r2SCAN predicts that trigonal Ga$_{3}$Ca$_{3}$SbSi$_{2}$O$_{14}$ (space group No. 150) has a unit cell volume of 283.6 Å³ and a number of formula units Z of 1.